Calculated properties

| Crystal | Symmetry | Case | Theory | Metastable charge-state transition level (+2/+1) referenced to the VBM [eV] | Metastable charge-state transition level (+2/+1) under the CBM [eV] | Metastable charge-state transition level (+1/0) referenced to the VBM [eV] | Metastable donor ionization energy (+1/0) [eV] |
|---|---|---|---|---|---|---|---|
| 4H-silicon carbide | P6_3mc | Al-F pair (Al_Si–F_C) | DFT-HSE06 | 1.59 | 1.55 | 1.36 | 1.78 |